DFT results

Al6MoO12 (R-3) was studied in DFT-PBEsol, where its Voigt–Reuss–Hill shear modulus equals 117.2 GPa, its Young's modulus (Voigt–Reuss–Hill average) equals 300.0 GPa, its elastic modulus C11 equals 379.2 GPa, its elastic modulus C12 equals 134.4 GPa and its elastic modulus C13 equals 164.5 GPa. Within DFT-PBEsol, KAsF4 (C2) is found to have a Voigt–Reuss–Hill shear modulus of 7.43 GPa, a Young's modulus (Voigt–Reuss–Hill average) of 19.29 GPa, a Hill-averaged Poisson ratio of 0.299, a longitudinal sound speed in the polycrystalline material of 2.921 km/s and a v_t (polycrystal) of 1.564 km/s. KTlBr2 (P4/mmm) was studied in DFT-PBEsol, where its Voigt–Reuss–Hill shear modulus equals 7.72 GPa, its Young's modulus (Voigt–Reuss–Hill average) equals 20.31 GPa, its maximum zone-centre vibrational frequency of the computational cell equals 118.8 cm⁻¹, its alloy formation enthalpy from the Fm-3m parent compounds KBr and TlBr equals -6.725 meV atom⁻¹, its Hill-averaged Poisson ratio equals 0.316 and its longitudinal sound speed in the polycrystalline material equals 2.456 km/s. Within PET-OMat-S (machine-learned potential), Rb2Au2HfTe4 (C2/m) is found to have a Voigt–Reuss–Hill shear modulus of 11.89 GPa, a Young's modulus (Voigt–Reuss–Hill average) of 30.84 GPa, a Hill-averaged Poisson ratio of 0.297, a longitudinal sound speed in the polycrystalline material of 2.401 km/s, a v_t (polycrystal) of 1.290 km/s and a Debye temperature Θ_D from the average sound velocity of 134.5 K. ZrNb2Si6 (C222) was studied in PET-MAD-S 1.6 (machine-learned potential), where its Voigt–Reuss–Hill shear modulus equals 122.8 GPa, its Young's modulus (Voigt–Reuss–Hill average) equals 288.6 GPa, its Hill-averaged Poisson ratio equals 0.175, its longitudinal sound speed in the polycrystalline material equals 7.570 km/s, its v_t (polycrystal) equals 4.752 km/s and its Debye temperature Θ_D from the average sound velocity equals 630.0 K. ordered Sn0.5Ge0.5Se (P4/mmm) was studied in DFT-PBEsol, where its Voigt–Reuss–Hill shear modulus equals 38.55 GPa, its Young's modulus (Voigt–Reuss–Hill average) equals 95.30 GPa, its elastic modulus C11 equals 109.4 GPa, its elastic modulus C12 equals 61.84 GPa, its elastic modulus C13 equals 8.75 GPa and its elastic modulus C33 equals 163.7 GPa. Within DFT-r2SCAN, ordered Sc0.5Al0.5N (P-3m1) is found to have a Voigt–Reuss–Hill shear modulus of 171.6 GPa, a Young's modulus (Voigt–Reuss–Hill average) of 414.6 GPa, an elastic modulus C11 of 479.1 GPa, an elastic modulus C12 of 134.7 GPa and an elastic modulus C13 of 86.19 GPa. Within Stillinger-Weber (force field), Hg5Se2Te3 (I-4m2) is found to have a Voigt–Reuss–Hill shear modulus of 15.75 GPa, a Young's modulus (Voigt–Reuss–Hill average) of 42.37 GPa, an elastic modulus C11 of 68.39 GPa, an elastic modulus C12 of 30.56 GPa, an elastic modulus C13 of 37.89 GPa and an elastic modulus C33 of 61.26 GPa.